With rigid-ion Morse (force field), we obtain for Ba3Ti2SnO9 (space group P4/mmm) a unit cell volume of 198.6 Å³, a number of formula units Z of 1 and a volume per atom of 13.24 Å³.

With vdW-DF2, we obtain for Sr2CaSnO (space group P4/mmm) a unit cell volume (5 atoms) of 136.1 Å³.

With DFT (PBEsol), we obtain for BaHgPH (space group P4/nmm) a unit cell volume of 168.4 Å³ and a number of formula units Z of 2.

Calculations on VIr3 (space group P63/mmc) with PET-OMat-S (machine-learned potential) yield a unit cell volume (Z = 2) of 112.7 Å³.

With DFT (PBEsol), we obtain for SnSiP2 (space group I-42d) a unit cell volume of 330.8 Å³, a number of atoms in the cell of 16 and a volume per atom of 20.68 Å³.

With r2SCAN meta-GGA, we obtain for GdRu4Ge4Sb2 (space group I-42m) a unit cell volume of 409.2 Å³ and a number of atoms in the cell of 22.

Calculations on manganese zirconium selenide (MnZr3Se7) (space group P-3) with r²SCAN+rVV10 yield a unit cell volume of 537.7 Å³, a number of atoms in the cell of 22 and a volume per atom of 24.44 Å³.

Calculations on PbSiGe2 (space group P3m1) with DFT (PBEsol) yield a unit cell volume (Z = 1) of 104.2 Å³.

Calculations on nickel copper telluride (Ni3Cu3Te) (space group Amm2) with r2SCAN meta-GGA yield a unit cell volume (56 atoms) of 738.6 Å³.

Calculations on Ag2C2N2TeSe (space group P3m1) with r2SCAN meta-GGA yield a unit cell volume of 440.8 Å³, a number of formula units Z of 2 and a volume per atom of 27.55 Å³.

With DFT (PBEsol), we obtain for Cd2Zn2Se3Te (space group Cm) a unit cell volume of 422.1 Å³, a number of formula units Z of 2 and a volume per atom of 26.38 Å³.

Calculations on hafnium niobium carbide (HfNb5C5) (space group Cm) with DFT (PBEsol) yield a unit cell volume (Z = 2) of 268.8 Å³ and a volume per atom of 12.22 Å³.

Calculations on cerium europium erbium nitride (Ce3EuErN5) (space group P2_1/m) with r2SCAN meta-GGA yield a unit cell volume of 634.4 Å³ and a number of formula units Z of 4.

Calculations on potassium sodium palladium fluoride (KNa4Pd3F12) (space group Im-3) with r2SCAN meta-GGA yield a unit cell volume (40 atoms) of 546.8 Å³ and a volume per atom of 13.67 Å³.

Calculations on In3Ga2AlP2As4 (space group P1) with r2SCAN meta-GGA yield a unit cell volume (Z = 1) of 294.7 Å³.

Calculations on Ga2PSb (space group P3m1) with PET-MAD-S 1.6 (machine-learned potential) yield a unit cell volume of 390.9 Å³ and a number of formula units Z of 4.